Computed values

Within r²SCAN, hexagonal close-packed Ru is found to have a shear modulus of 209 GPa, a Young's modulus of 520 GPa, a lateral contraction ratio ν of 0.25, a ρ_calc of 12.4 g/cm³, an inverse volume compressibility of 340 GPa and a universal elastic anisotropy index of 0.03. Measurements on it find a shear modulus of 172 GPa, a Young's modulus of 432 GPa (hcp), a Poisson's ratio of 0.25 (hcp), a density of 12.3 g/cm³ (hcp, 293 K) and a bulk modulus of 320.8 GPa (298 K, isothermal).

Within r²SCAN, ZrNiC (P-62m, No. 189) is found to have a shear modulus of 93.0 GPa, a Young's modulus of 246 GPa, a lateral contraction ratio ν of 0.33, a ρ_calc of 7.84 g/cm³, an inverse volume compressibility of 236 GPa and a universal elastic anisotropy index of 0.38.

TiO (P-6m2, No. 187) was studied in r2SCAN+U, where its shear modulus equals 187 GPa and its Young's modulus equals 448 GPa.

La6Al2N (Fm-3m) was studied in r²SCAN, where its shear modulus equals 21.1 GPa, its Young's modulus equals 54.1 GPa, its lateral contraction ratio ν equals 0.28, its ρ_calc equals 5.77 g/cm³, its inverse volume compressibility equals 41.9 GPa and its universal elastic anisotropy index equals 0.55.

TaReIr2 (Pmm2) was studied in r²SCAN, where its shear modulus equals 184 GPa and its Young's modulus equals 469 GPa.

Na2PtSe2 (Cmc2_1, No. 36) was studied in r²SCAN, where its shear modulus equals 15.1 GPa, its Young's modulus equals 39.8 GPa, its lateral contraction ratio ν equals 0.32, its ρ_calc equals 5.88 g/cm³, its inverse volume compressibility equals 34.7 GPa and its universal elastic anisotropy index equals 2.0.

Ru2SiB2 (I4/mmm, No. 139) was studied in r²SCAN, where its shear modulus equals 176 GPa and its Young's modulus equals 442 GPa.

CuAu6Sn (P4/mmm, No. 123) was studied in r²SCAN, where its shear modulus equals 7.0 GPa, its Young's modulus equals 20.6 GPa, its lateral contraction ratio ν equals 0.47, its ρ_calc equals 16.1 g/cm³, its inverse volume compressibility equals 129 GPa and its universal elastic anisotropy index equals 0.38.

Within r2SCAN+rVV10, HfSeS (P3m1, No. 156) is found to have a shear modulus of 25.8 GPa, a Young's modulus of 62.7 GPa, a lateral contraction ratio ν of 0.22, a ρ_calc of 6.74 g/cm³, an inverse volume compressibility of 28.8 GPa and a universal elastic anisotropy index of 4.7.

TmAlGe (Cmcm, No. 63) was studied in r²SCAN, where its shear modulus equals 63.8 GPa, its Young's modulus equals 156 GPa, its lateral contraction ratio ν equals 0.22, its ρ_calc equals 7.64 g/cm³, its inverse volume compressibility equals 92.3 GPa and its universal elastic anisotropy index equals 0.33.

Within r2SCAN+rVV10, TiBi4 (P4/mcc, No. 124) is found to have a shear modulus of 18.6 GPa, a Young's modulus of 47.7 GPa, a lateral contraction ratio ν of 0.28, a ρ_calc of 10.1 g/cm³, an inverse volume compressibility of 32.5 GPa and a universal elastic anisotropy index of 1.0.

wurtzite BeS was studied in r²SCAN, where its shear modulus equals 69.0 GPa, its Young's modulus equals 167 GPa, its lateral contraction ratio ν equals 0.21, its ρ_calc equals 2.36 g/cm³, its inverse volume compressibility equals 97.1 GPa and its universal elastic anisotropy index equals 0.15. Measurements on BeS (F-43m) find a bulk modulus of 105 GPa. Measurements on BeS (ZnS type, F-43m) find a density of 2.36 g/cm³.